First-principles data

We ran r2SCAN+rVV10 on La2SnAs (space group Cmcm, #63) and found that its ⟨q_Bader⟩(La) is 1.49 e, its ⟨q_Bader⟩(Sn) is -1.21 e and its ⟨q_Bader⟩(As) is -1.77 e.